Task: estimate the r²SCAN result for Tb2BiO2 [I4/mmm].
Answer: bare intraband plasma frequency ħω_p 4.76 eV, smallest eigenvalue of the unscreened plasma frequency tensor 0.26 eV, lowest-energy plasmon 2.31 eV, transparency window width above the plasmon energy 0.43 eV and αs (opaque sample) 46 %

Task: estimate the r²SCAN result for HfSn(BO3)2 [R-3] (remark: without LO-TO splitting).
Answer: ω_max(Γ) 1245 cm^-1

Task: estimate the r²SCAN result for FrAsP2O8 [P-3].
Answer: principal EFG component Vzz at the P site -5.59 ×10²¹ V/m² and asymmetry parameter of the electric field gradient at P 0.00

Task: estimate the r²SCAN result for AgAuTeS3 [P21/m] (T = 300 K).
Answer: cubic-to-harmonic force ratio in percent at classical thermal displacements 19, percent of heat-carrying phonon scattering due to four-phonon processes 17 and coherence contribution to lattice thermal conductivity in percent 5

Q: What does r²SCAN+rVV10 give for CuGeO3 [C2/m] (at 600 K)?
A: The lattice thermal conductivity along the a axis within a single 100 nm grain is 2.0 W/(m·K), the single-grain lattice thermal conductivity κl (b axis, 100 nm grain) is 10 W/(m·K) and the lattice thermal conductivity along the c axis within a single 100 nm grain is 1.6 W/(m·K).

Q: What does rSCAN give for TiVMo2N4 [P3m1] (in the ZrVMo2N4 lattice)?
A: The density of states within about 0.2 eV of the Fermi energy is 0.493 states/eV per atom.

Task: estimate the PBEsol+DMFT result for Pd3Te2 [R32].
Answer: maximum long-time d-shell magnetic moment in the paramagnetic phase 0.018 μ_B, maximum equal-time d-shell moment 0.736 μ_B and quasiparticle mass renormalisation 1.040

Task: estimate the r²SCAN result for a neutral Rh vacancy in cubic perovskite ScRh3B (rhodium-rich environment).
Answer: defect formation energy 1.03 eV

Task: estimate the r²SCAN result for Y2CuGa2 [P4/mbm].
Answer: bare intraband plasma frequency ħω_p 3.32 eV, smallest eigenvalue of the unscreened plasma frequency tensor 3.03 eV, lowest-energy plasmon 13.62 eV, plasmonic FOM (−Re ε/Im ε) at 633 nm 0.31, αs (opaque sample) 43 % and visible light transmission (VLT) through a 10 nm film 33 %

Q: What does r²SCAN+rVV10 give for CsAgZnI4 [P21/m]?
A: The principal EFG component Vzz at the Zn site is 2.08 ×10²¹ V/m², the asymmetry parameter of the electric field gradient at Zn is 0.44, the Zn quadrupolar coupling magnitude is 6.12 MHz and the position of the highest-frequency peak in the zinc NQR spectrum is 1.77 MHz.

Task: estimate the r²SCAN with HSE06's shift result for amorphous Zn0.8Si0.14Sn0.06Ox (remark: a learned potential made the glass).
Answer: index of refraction (n) for 633 nm light 1.929

Task: estimate the r²SCAN-L result for Se substituting for N in pyrite-type GeN2 [Pa-3] (1 in 16).
Answer: calculated largest energy gap near the Fermi level 1.390 eV and calculated energy separation between the highest filled and lowest empty states 0.000 eV

Task: estimate the r²SCAN+rVV10 result for LaYAs [I4/mmm].
Answer: free-carrier plasma frequency 3.83 eV, RMS Fermi velocity 4.63 ×10⁵ m/s, product of resistivity and mean free path 17.4 ×10⁻¹⁶ Ω m², lowest plasma frequency ωp 1.93 eV, maximum plasma frequency 4.49 eV and product of bulk resistivity and mean free path (ρ0λ) along the optimal axis 13.3 ×10⁻¹⁶ Ω m²

Q: What does r²SCAN+SOC give for Pd2Te3 [Pmmn]?
A: The SOC-induced valence-band spin splitting is 0.00 meV, the k-linear spin-splitting coefficient of the valence band is 0.00 eV Å, the spin splitting ΔCB is 0.00 meV and the spin-splitting parameter α of the conduction band is 0.00 eV Å.

Task: estimate the r²SCAN+U result for SrNi(SO4)2 [R-3].
Answer: phonon free energy Fph(50 K) 91 meV per atom, phonon free energy Fph(100 K) 89 meV per atom, phonon free energy Fph(200 K) 80 meV per atom, phonon free energy Fph(298 K) 65 meV per atom, phonon free energy Fph(600 K) -14 meV per atom and phonon free energy Fph(1000 K) -169 meV per atom

Q: What does HSE06 give for Cs4TeSeS4 [Cm] (remark: without LO-TO splitting)?
A: The ω_max(Γ) is 391 cm^-1.